Simulation summary

1. tetradymite (Bi₂Te₂S): HSE06+D3 unit cell volume (hexagonal axes) 471.7 Å³, number of formula units Z 3
2. Ga₃BAs₄ (space group R3m): PBEsol unit cell volume (hexagonal axes, 24 atoms) 489.5 Å³, volume per atom 20.40 Å³
3. Co3Ni (space group I4/mmm): r2SCAN unit cell volume (Z = 2) 85.52 Å³
4. MgCd2HgTe4 (space group Amm2): r2SCAN unit cell volume 559.0 Å³, number of formula units Z 2
5. BaMn₂Sb₂ (space group I4/mmm): r2SCAN unit cell volume 281.7 Å³, number of atoms in the cell 10
6. Ir2NiAg3 (space group C2/m): r2SCAN unit cell volume (12 atoms) 179.2 Å³
7. TaRu₂ (space group P6₃/mmc): r2SCAN unit cell volume (6 atoms) 89.88 Å³, volume per atom 14.98 Å³
8. Ba₆Si₂OS (space group P2₁/c): r2SCAN+rVV10 unit cell volume (20 atoms) 688.4 Å³
9. Ti₂Si₃C₅ (space group I-4m2): r2SCAN unit cell volume (20 atoms) 228.5 Å³
10. CaCrO₄ (calcium chromate) (space group I4₁/amd): r2SCAN unit cell volume 327.0 Å³, number of formula units Z 4
11. Ti₂Te (space group P6₃/mmc): PET-OMAD-S (machine-learned potential) unit cell volume (6 atoms) 117.0 Å³, volume per atom 19.49 Å³
12. HgZnS2 (space group R3m): PBE unit cell volume (hexagonal axes) 280.7 Å³, number of atoms in the cell 12